{"compound": "AlFeGe", "space_group": "I4mm, No. 107", "method": "hybrid DFT (HSE06)", "unit cell volume (Z = 2) [Å³]": 78.13}
{"compound": "NbTaHfC₂", "space_group": "Imm2, No. 44", "method": "hybrid DFT (HSE06)", "cell volume (10 atoms) [Å³]": 137.1}
{"compound": "Zn₄CdS₅", "space_group": "R3m, No. 160", "method": "PET-OMAD-S (machine-learned potential)", "unit cell volume (hexagonal axes) [Å³]": 607.7, "number of formula units Z": 3}
{"compound": "ZrTa", "space_group": "P-3m1", "method": "EAM (force field)", "remark": "doubtful: it relaxed to a cell whose proportions differ from the given one's by over 8%", "cell volume [Å³]": 82.31, "number of formula units Z": 2}
{"compound": "ZrGa2-type Al₂Ti", "method": "PET-MAD-S 1.6 (machine-learned potential)", "cell volume [Å³]": 188.5, "number of atoms in the cell": 12}
{"compound": "NbAu2", "space_group": "P6/mmm", "method": "DFT (r2SCAN)", "cell volume [Å³]": 51.60, "number of atoms in the cell": 3}
{"compound": "TiV2Mn", "space_group": "Fm-3m", "method": "LAK", "remark": "doubtful: a missing or small moment may come from starting with too little spin, or none", "conventional cell volume (Z = 4) [Å³]": 218.6}
{"compound": "ReO3-type tungstia", "method": "LAK", "volume of the conventional unit cell [Å³]": 55.73, "number of formula units Z": 1}
{"compound": "Hf2TlC", "space_group": "P63/mmc", "method": "DFT (r2SCAN)", "unit cell volume [Å³]": 141.8, "number of formula units Z": 2}
{"compound": "PbSnCdMgS₄", "space_group": "I4̄, No. 82", "method": "DFT (r2SCAN)", "volume of the unit cell [Å³]": 463.4, "number of atoms in the cell": 16, "volume per atom [Å³]": 28.97}
{"compound": "InPt₂Pa", "space_group": "P2₁/m, No. 11", "method": "DFT (r2SCAN)", "conventional cell volume (8 atoms) [Å³]": 165.4}
{"compound": "ZnHgO₂", "space_group": "C222, No. 21", "method": "PET-MAD-S 1.6 (machine-learned potential)", "unit cell volume [Å³]": 344.3, "number of formula units Z": 6}
{"compound": "Ga₃Au₆Nb₂Ta", "space_group": "Cmmm, No. 65", "method": "r2SCAN+SOC", "volume of the conventional unit cell [Å³]": 407.5, "number of formula units Z": 2}
{"compound": "SnGeSi₂O₈", "space_group": "Pmmm, No. 47", "method": "MACE-MPA-0 (machine-learned potential)", "unit cell volume [Å³]": 115.0, "number of formula units Z": 1}
{"compound": "ordered Hf₀.₅Ti₀.₅O₂", "space_group": "I4̄m2, No. 119", "method": "revPBE", "conventional cell volume [Å³]": 159.1, "number of atoms in the cell": 12, "volume per atom [Å³]": 13.26}
{"compound": "Fe5PtNi6", "space_group": "Cmmm", "method": "PET-OMat-S (machine-learned potential)", "volume of the conventional unit cell [Å³]": 279.4, "number of formula units Z": 2, "volume per atom [Å³]": 11.64}